ScCu4P2 (P42/mnm) by r²SCAN -> calculated band gap 0.00 eV
BaTiSi3O9 (P-6c2) by r²SCAN -> electron DOS effective mass 13 m0, effective density of states for electrons at T = 300 K 1.2e+21 cm⁻³, energy separation to the next conduction band 0.01 eV, m_h* 2.7 m0, valence band DOS mass 7.1 m0, effective valence band density of states (300 K) 4.8e+20 cm⁻³